{"formula": "NaAu3Ge (sodium gold germanide)", "sg": "Pa-3", "xc": "DFT-r2SCAN", "interband ε2 at 3 eV": 9.9, "interband ε2 at 5 eV": 5.3}
{"formula": "YScAu2", "sg": "P4/mmm", "xc": "DFT-r2SCAN", "unscreened intraband plasma energy [eV]": 5.00, "lowest of the three principal unscreened plasma energies [eV]": 3.78, "lowest plasmon frequency [eV]": 11.60, "negative of the ratio of the real to the imaginary part of the permittivity at 633 nm": 0.52, "opaque-surface solar absorptance α_sol [%]": 40, "visible light transmittance of a 10 nm film [%]": 54}
{"formula": "(107)-oriented BiO4Sc4Si2 surface", "sg": "I4/mmm", "xc": "DFT-r2SCAN", "surface formation energy [J/m^2]": 1.02}
{"formula": "gamma-titanium aluminide", "sg": "P4/mmm", "case": "-1% [001] uniaxial strain", "xc": "DFT-PBEsol", "lowest zone-centre optic mode frequency (negative when imaginary) [cm^-1]": 276.8}